Calculated properties

dhcp aluminium by GGA-PBE → cell volume (4 atoms) 66.16 Å³
Sr3O2Se [P-3m1, #164] by r²SCAN → unit-cell volume (6 atoms) 127.1 Å³
actinium(III) iodide [P63/m, #176] by r²SCAN+rVV10 → volume of the conventional unit cell 334.5 Å³, number of atoms in the cell 8, volume per atom 41.81 Å³
CsCl-type caesium bromide [Pm-3m, #221] by vdW-DF2 → conventional cell volume (Z = 1) 86.30 Å³
PbCd3Se4 [Cm, #8] by GGA-PBEsol → volume of the unit cell 453.2 Å³, number of atoms in the cell 16
Hf2GaC [P63/mmc, #194] by r²SCAN → unit cell volume (8 atoms) 129.6 Å³
ordered Cs1.5Na0.5WS4 [P-3m1, #164] by r²SCAN → volume of the conventional unit cell (14 atoms) 455.8 Å³
Ba2Sr3In2 [C2/m, #12] by r²SCAN → volume of the conventional unit cell 626.6 Å³, number of atoms in the cell 14, volume per atom 44.76 Å³